PET-OMAD-S (machine-learned potential) gives pyrite-type OsS2 in Pa-3 a lowest ω_opt(Γ) (< 0 if imaginary) of 134.6 cm-1, a mean coefficient of linear thermal expansion at T = 300 K of 6.264 10⁻⁶/K, a macroscopic Grüneisen parameter at 300 K of 1.554, a molar heat capacity at constant pressure and 300 K of 63.66 J/(mol K) and a standard entropy at 298.15 K of 63.93 J/(mol K). In the lab, it shows a heat capacity of 62.18 J/(mol K) (cubic, 298 K) and a standard entropy of 13 cal/(mol K) (298 K).
DFT-PBEsol gives zinc-blende ZnSe in F-43m (at 2 GPa) a mean coefficient of linear thermal expansion at T = 300 K of 5.364 10⁻⁶/K, a macroscopic Grüneisen parameter at 300 K of 0.669, a molar heat capacity at constant pressure and 300 K of 47.20 J/(mol K) and a standard entropy at 298.15 K of 71.48 J/(mol K). As measured, ZnSe (F-43m) at ambient pressure has a heat capacity of 48.4 J/(mol K) (Kodak Irtran 4) and a standard entropy of 72.12 J/(mol K) (298 K, from fit to measured heat capacities, calorimetry). As measured, ZnSe (zinc blende, F-43m) at ambient pressure has a linear thermal expansion coefficient of 7.4 10⁻⁶/K. As measured, ZnSe (zincblende, F-43m) at ambient pressure has a Grüneisen parameter of 0 (low-temperature limit, from thermal expansion).